[r2SCAN + SOC] CdPSe₂S (#12): valence spin splitting = 0.00 meV, valence spin splitting coefficient α = 0.00 eV Å, conduction spin splitting = 0.00 meV, conduction spin splitting coefficient α = 0.00 eV Å
[r2SCAN + SOC] MoO₃ (#7): valence spin splitting = 0.00 meV, conduction spin splitting = 92 meV
[r2SCAN + SOC] Pb₃O₅ (#64): valence spin splitting = 0.00 meV, valence spin splitting coefficient α = 0.00 eV Å, conduction spin splitting = 0.00 meV, conduction spin splitting coefficient α = 0.00 eV Å
[r2SCAN + SOC] Ba₂SrAs₂ (#14): valence spin splitting = 0.00 meV, valence spin splitting coefficient α = 0.00 eV Å, conduction spin splitting = 0.00 meV, conduction spin splitting coefficient α = 0.00 eV Å
[r2SCAN + SOC] Li₂MgHfS₄ (#119): valence spin splitting = 13 meV, conduction spin splitting = 0.00 meV
[r2SCAN + SOC] C₆H₄PbS₂ (#14): valence spin splitting = 0.00 meV, valence spin splitting coefficient α = 0.00 eV Å, conduction spin splitting = 0.00 meV, conduction spin splitting coefficient α = 0.00 eV Å
[r2SCAN + SOC] Li₃GaP₂ (#72): valence spin splitting = 0.00 meV, valence spin splitting coefficient α = 0.00 eV Å, conduction spin splitting = 0.00 meV, conduction spin splitting coefficient α = 0.00 eV Å
[r2SCAN + SOC] (C₄H₁₀O₂N)Cl·H₂O (#1): valence spin splitting = 22 meV, valence spin splitting coefficient α = 0.08 eV Å, conduction spin splitting = 1 meV
[r2SCAN + SOC] Na₃LiZr₂S₆ (#12): valence spin splitting = 0.00 meV, valence spin splitting coefficient α = 0.00 eV Å, conduction spin splitting = 0.00 meV, conduction spin splitting coefficient α = 0.00 eV Å
[r2SCAN + SOC] Na₂TlBiSe₄ (#10): valence spin splitting = 0.00 meV, valence spin splitting coefficient α = 0.00 eV Å, conduction spin splitting = 0.00 meV, conduction spin splitting coefficient α = 0.00 eV Å
[r2SCAN + SOC] MgHf(SO₄)₃ (#161): valence spin splitting = 0.00 meV, conduction spin splitting = 0.00 meV
[r2SCAN + SOC] SrCdSbBr (#166): valence spin splitting = 0.00 meV, valence spin splitting coefficient α = 0.00 eV Å, conduction spin splitting = 0.00 meV, conduction spin splitting coefficient α = 0.00 eV Å